{"formula": "Sn4Bi2P", "sg": "R-3m", "xc": "r2SCAN+rVV10", "computed band gap with spin-orbit coupling [eV]": 0.00}
{"formula": "SeSn3", "sg": "Pmm2", "xc": "DFT-HSE06", "computed band gap with spin-orbit coupling [eV]": 0.00}
{"formula": "Co3Ta", "sg": "R-3m", "xc": "DFT-r2SCAN", "computed band gap with spin-orbit coupling [eV]": 0.00}
{"formula": "LiBa2NpS6", "sg": "C2/m", "xc": "r2SCAN+rVV10", "computed band gap with spin-orbit coupling [eV]": 0.00}
{"formula": "As2BiLa4Te", "sg": "P2/m", "xc": "r2SCAN+rVV10", "computed band gap with spin-orbit coupling [eV]": 0.00}
{"formula": "YPtSi", "sg": "I41md", "xc": "DFT-r2SCAN", "computed band gap with spin-orbit coupling [eV]": 0.00}
{"formula": "BiRhTe", "sg": "Pmn21", "xc": "DFT-HSE06", "computed band gap with spin-orbit coupling [eV]": 0.00}
{"formula": "LaSb3", "sg": "C2/m", "xc": "r2SCAN+rVV10", "computed band gap with spin-orbit coupling [eV]": 0.00}
{"formula": "PbTiTaO6", "sg": "P-31c", "xc": "DFT-HSE06", "computed band gap with spin-orbit coupling [eV]": 0.00}